r2SCAN gives Nb3Ni2 (I4/mmm) a unit cell volume of 148.7 Å³ and a number of formula units Z of 2. r2SCAN+U predicts that tetragonal PdMnRb2F6 (P4/mmm) has a unit cell volume of 155.5 Å³, a number of formula units Z of 1 and a volume per atom of 15.55 Å³. r2SCAN predicts that monoclinic ZrAl2ZnN4 (Pc) has a unit cell volume of 190.6 Å³, a number of formula units Z of 2 and a volume per atom of 11.91 Å³. PET-OMAD-S+D3(BJ) (machine-learned potential) gives Bi4Se3 (C2/m) (remark: doubtful) a unit cell volume of 392.1 Å³ and a number of atoms in the cell of 14.